Calculated properties

Crystal  Symmetry  Theory  Remark  Energy of mixing from Ca3SiO and Ca3SnO in the Pnma structure [meV/atom]
Ca$_{6}$SnSiO$_{2}$  I4/mmm  GGA-PBEsol  doubtful: the cell and its end members may not have kept one structure  6.270